First-principles data

WSeTe in P1 / rev-vdW-DF2 / formation energy: -0.25 eV/atom
Ti5Ta in P-62m, no. 189 / RPA@r2SCAN / formation energy: 0.06 eV/atom